First-principles data

PET-OMAD-S (machine-learned potential) predicts that ZrNbV2Ge2 (P4mm) has a unit cell volume (6 atoms) of 94.31 Å³. PBEsol gives Cd$_{4}$SSe$_{2}$Te (Pmmm, orthorhombic) a unit cell volume (8 atoms) of 183.1 Å³. r2SCAN gives LiSrAuSnP (P4/nmm, tetragonal) a unit cell volume of 218.9 Å³ and a number of formula units Z of 2. PBEsol gives In3GaP4 (P-4m2) a unit cell volume of 192.0 Å³ and a number of atoms in the cell of 8. r2SCAN+rVV10 gives cubic NbN a unit cell volume of 85.38 Å³ and a number of atoms in the cell of 8. vdW-DF2 gives Na$_{3}$VS$_{2}$Se$_{2}$ (Cmm2, orthorhombic) a unit cell volume (16 atoms) of 670.5 Å³ and a volume per atom of 41.91 Å³. r2SCAN gives Sr$_{2}$InAlO$_{5}$ (P2$_{1}$/c, monoclinic) a unit cell volume of 504.0 Å³ and a number of formula units Z of 4. r2SCAN gives Hf$_{6}$CrPb$_{2}$ (P$\bar{6}$2m, hexagonal) a unit cell volume (9 atoms) of 193.1 Å³. PBEsol gives IrCu$_{5}$ (C2/m, monoclinic) a unit cell volume of 143.0 Å³, a number of atoms in the cell of 12 and a volume per atom of 11.92 Å³. PET-OMat-S (machine-learned potential) gives BaTaS$_{3}$ (P6$_{3}$/mmc, hexagonal) a unit cell volume (Z = 2) of 243.3 Å³. r2SCAN+rVV10 gives La$_{2}$CuBi$_{4}$ (P$\bar{4}$m2, tetragonal) a unit cell volume (7 atoms) of 206.7 Å³. GAM predicts that Hg7Sn (Fm-3m) has a unit cell volume (Z = 4) of 1075 Å³ and a volume per atom of 33.58 Å³. PBE predicts that SnSiC$_{2}$ (P3m1, trigonal) has a unit cell volume of 107.0 Å³, a number of formula units Z of 2 and a volume per atom of 13.38 Å³. PBEsol predicts that Y3Si2I (P-3m1) has a unit cell volume (Z = 1) of 157.3 Å³. GFN1-xTB (tight binding) predicts that InAl$_{3}$P$_{4}$ (I$\bar{4}$2m, tetragonal) has a unit cell volume of 361.7 Å³ and a number of formula units Z of 2. r2SCAN predicts that PtAu$_{2}$Sn$_{2}$Bi$_{2}$ (C2/m, monoclinic) has a unit cell volume of 341.5 Å³, a number of formula units Z of 2 and a volume per atom of 24.39 Å³. PBEsol predicts that AgI (Fm$\bar{3}$m, cubic) has a unit cell volume (8 atoms) of 214.4 Å³. PBEsol predicts that Ru$_{2}$GeSi (P4/mmm, tetragonal) has a unit cell volume of 51.67 Å³ and a number of formula units Z of 1. r2SCAN predicts that LaMg$_{9}$Pd$_{2}$ (I4$_{1}$/amd, tetragonal) has a unit cell volume (48 atoms) of 1034 Å³. PET-OMat-S (machine-learned potential) predicts that Ta$_{8}$Pt (I4/mmm, tetragonal) has a unit cell volume of 321.7 Å³ and a number of formula units Z of 2. PBEsol gives FeCo$_{3}$B$_{4}$ (Pm, monoclinic) a unit cell volume of 60.50 Å³ and a number of formula units Z of 1. PBE gives Pt3Zn3AlIn (Amm2) a unit cell volume (Z = 2) of 252.9 Å³. TM gives KTaO3 (Cmmm) a unit cell volume of 268.2 Å³, a number of atoms in the cell of 20 and a volume per atom of 13.41 Å³. r2SCAN gives Zr$_{2}$TaC$_{3}$ (P$\bar{3}$m1, trigonal) a unit cell volume (6 atoms) of 74.14 Å³. r2SCAN gives KCu$_{3}$Rh$_{6}$O$_{12}$ (P$\bar{6}$2m, hexagonal) a unit cell volume of 291.7 Å³ and a number of atoms in the cell of 22. PBEsol predicts that BaAg$_{2}$InSn (Imm2, orthorhombic) has a unit cell volume of 260.2 Å³, a number of atoms in the cell of 10 and a volume per atom of 26.02 Å³. PET-OMat-S (machine-learned potential) gives NbTa (P4/mmm) a unit cell volume of 37.28 Å³ and a number of formula units Z of 1. SevenNet-0 (machine-learned potential) predicts that FePt (Pm-3m) (remark: not the ground state) has a unit cell volume of 28.68 Å³, a number of atoms in the cell of 2 and a volume per atom of 14.34 Å³. PBE+D3(BJ) predicts that Ga$_{8}$Te$_{4}$Se$_{3}$S (P3m1, trigonal) has a unit cell volume (16 atoms) of 427.5 Å³ and a volume per atom of 26.72 Å³. PET-OMat-S (machine-learned potential) predicts that Sr$_{2}$MgAg (R3m, rhombohedral) has a unit cell volume (hexagonal axes, 12 atoms) of 466.6 Å³. Stillinger-Weber (force field) gives zinc blende CdSe a unit cell volume of 221.4 Å³, a number of formula units Z of 4 and a volume per atom of 27.68 Å³. r2SCAN gives Au4TeSeS6 (P1) a unit cell volume (12 atoms) of 296.6 Å³ and a volume per atom of 24.72 Å³.